[r2SCAN] BaRhIn₂ [Cmcm]: averaged Ba self-IFC = 58 N/m, averaged Rh self-IFC = 77 N/m, averaged In self-IFC = 82 N/m
[r2SCAN] Sr₂MgSbO₆ [Fm3̄m]: N(EF) with SOC = 0.40 per eV per atom
[r2SCAN] Y₄PdGa₁₂ [Im3̄m]: volume-normalized absorption cross section of a small nanosphere in water (400–700 nm) = 11 μm²/μm³, volume-normalized absorption cross section of a small nanosphere in water (700–1350 nm) = 3.6 μm²/μm³
[PET-OMat-S (machine-learned potential)] CaCdZn₂Se₄ [Pmm2]: lowest zone-center optical phonon frequency (negative if imaginary) = 31.50 cm-1
[r2SCAN] LiPd2Al [Fm-3m], (111) surface: surface energy per unit area = 1.33 J m⁻²
[r2SCAN] Sr₃Ru₂Ge₇ [Cmmm]: spectral extent of optical hyperbolicity = 0.00 eV, average interband contribution to Im(ε) in the 800–2500 nm range = 37
[r2SCAN] SrCaLa2Pt [P4/mmm]: lanthanum 5d occupation number per atom = 2.3, centroid of the occupied La 5d PDOS (EF = 0) = -1.56 eV, lanthanum 4f occupation number per atom = 0.1, centroid of the occupied La 4f PDOS (EF = 0) = -2.25 eV, platinum 5d occupation number per atom = 8.9, centroid of the occupied Pt 5d PDOS (EF = 0) = -3.97 eV
[r2SCAN] Sr₄Pt₉Al₁₃ [P6̄m2]: unscreened Drude ħω_p = 3.77 eV, minimum unscreened plasma energy over polarizations = 2.26 eV, lowest plasmon frequency = 15.09 eV, LSPR quality factor −ε′/ε″ (λ = 633 nm) = 0.62, αs (opaque sample) = 31 %, daylight transmittance of a 10 nm film = 31 %
[r2SCAN+rVV10] CsTlAg₂Br₆ [R3]: E_hull = 60 meV atom⁻¹, atomisation energy per atom = 2.63 eV/atom, theoretical density = 5.48 g cm⁻³, spin-orbit-corrected formation energy per atom = -0.787 eV/atom
[r2SCAN] Sm₂Ni₂In [Cmmm]: resistivity–mean free path product along the worst axis = 29.5 ×10⁻¹⁶ Ω m²
[r2SCAN] Ga7P2As4Sb [R3m], at 4 GPa: volume per atom = 21.7 Å³ per atom
[r2SCAN+rVV10] La3Al2I2 [C2/m]: bulk modulus B = 41 GPa
[r2SCAN] Pt₉ZnSb₂ [P4/mmm], Mössbauer signal from 121Sb nuclei: chemical isomer shift of antimony with respect to InSb = 0.61 mm/s, Sb quadrupole coupling constant = -0.87 mm/s, EFG tensor eigenvalue Vzz for Sb = 1.98 ×10²¹ V/m², asymmetry parameter η of the Sb EFG tensor = 0.00
[anisotropic Eliashberg theory in r2SCAN] Au2HgIn2Sn [R3m]: Tc within anisotropic Migdal-Eliashberg theory at the r2SCAN level = 1.0 K
[r2SCAN+rVV10] Sr₄Te₃Se [P2/c]: volume per atom = 35.4 Å³ per atom
[r2SCAN+rVV10 shifted to the HSE06 gap] Ba₂Ca₃Sb₄ [P2₁/c]: calculated energy difference ΔE (absorption onset minus band gap) = 0.15 eV, direct-transition absorption onset at α = 10 × 10⁴ cm⁻¹ = 1.54 eV, absorption coefficient at 589 nm from direct transitions = 32 per μm, theoretical maximum power conversion efficiency of a 0.5 μm thick solar cell from direct absorption = 27.5 %
[PET-OMAD-S (machine-learned potential)] Mo3W5 [I-4m2]: Hill shear modulus = 109.2 GPa, modulus of elasticity (Hill average) = 290.2 GPa, C11 = 426.7 GPa, C12 = 214.0 GPa, C13 = 206.3 GPa, C33 = 437.6 GPa
[DD-RSH-CAM] CoS2Cl2 [C2/m], P substituting for S (3-fold site), 1 in 12 (remark: doubtful: the cells may be in different spin or electronic states, so their differences needn't come from the stated change): calculated width of the largest electronic gap close to EF = 0.783 eV, calculated HOMO-LUMO gap = 0.769 eV, maximum site-projected spin moment = 0.578 Bohr magnetons
[SevenNet-l3i5 (machine-learned potential)] 1T-PtSe2 [P-3m1], neutral Pt interstitial, 27-atom cell, Se-rich (remark: doubtful: it includes the strain energy of another functional's geometry): defect formation enthalpy ΔHf = 2.43 eV
[r2SCAN] Ca₂TiO₄ [Pnma]: averaged Ca self-IFC = 139 N/m, averaged Ti self-IFC = 589 N/m, averaged O self-IFC = 197 N/m
[r2SCAN+rVV10] Tl₂PuS₃ [P2₁/m]: magnetization M = 0.00 μB per atom
[r2SCAN+rVV10] Be₂SnGeP₂As₂ [C2] (remark: doubtful: it includes the strain energy of another functional's geometry): formation energy from the elements = -0.27 eV/atom
[HSE06] Cu₃WO₆ [Pa3̄]: maximum atomic magnetic moment μ_max = 0.74 Bohr magnetons, μ0M = 0.00 T, energy advantage of parallel spin alignment over the best alternative arrangement = -5 meV per magnetic atom
[SevenNet-0 (machine-learned potential)] KMgCuS2 [P2/c]: Hill shear modulus = 7.75 GPa, modulus of elasticity (Hill average) = 20.87 GPa, νH = 0.347, longitudinal acoustic velocity (polycrystalline average) = 3.540 km/s, vt (polycrystal) = 1.715 km/s, Debye temperature ΘD from the average sound velocity = 198.7 K
[PBEsol] VRh₃Ga₂ [P4/mmm]: formation energy from the elements = -0.60 eV/atom
[r2SCAN+rVV10] Rb₃Cd₂Br₇ [I4/mmm]: m*_DOS (electrons) = 0.45 m₀, effective density of states in the conduction band at 300 K = 7.7e+18 cm^-3, gap to the next-higher conduction band = 1.32 eV, effective mass of holes = 3.1 m₀, hole density-of-states effective mass = 8.2 m₀, VB effective density of states at 300 K = 5.9e+20 cm^-3
[r2SCANh] Lu₃TaO₇ [C222₁]: magnetization M = 0.00 μB per atom
[r2SCAN] Sc4GeTe3 [Pm-3m], +2% biaxial strain in the (001) plane: volume per atom = 25.2 Å³ per atom
[r2SCAN+rVV10 with HSE06 band edges] PbSb₂O₆ (101̄1) [P3̄1m]/In₂Se₃ (101̄0) [P6₁] stack: barrier height for holes going from PbSb₂O₆ to In₂Se₃ = -1.20 eV, barrier height for electrons going from In₂Se₃ to PbSb₂O₆ = 0.15 eV
[HSE06] beta-Si₃N₄ [P6₃/m], phosphorus–hafnium defect pair (PSi–HfSi): E_bind (Fermi energy at the valence band edge, energy cost of separating the pair) = 0.26 eV, E_bind (Fermi energy at mid-gap, energy cost of separating the pair) = 0.26 eV, E_bind (neutral pair from neutral constituents, energy cost of separating the pair) = 1.02 eV
[r2SCAN] Na5CeO5 [C2/m]: cerium 5d occupation number per atom = 1.6, centroid of the occupied Ce 5d PDOS (EF = 0) = -2.20 eV, cerium 4f occupation number per atom = 0.9, centroid of the occupied Ce 4f PDOS (EF = 0) = -0.96 eV, oxygen 2p occupation number per atom = 5.0, centroid of the occupied O 2p PDOS (EF = 0) = -1.30 eV
[r2SCAN+U] Ni₂F₅ [C2/m]: free-carrier plasma frequency = 1.34 eV, Fermi velocity vF (rms) = 2.22 ×10⁵ m/s, ρλ = 64.6 ×10⁻¹⁶ Ω m², lowest Drude plasma frequency = 1.08 eV, plasma frequency along the direction where it is highest = 1.46 eV, figure of merit ρλ along the optimal transport axis = 49.5 ×10⁻¹⁶ Ω m²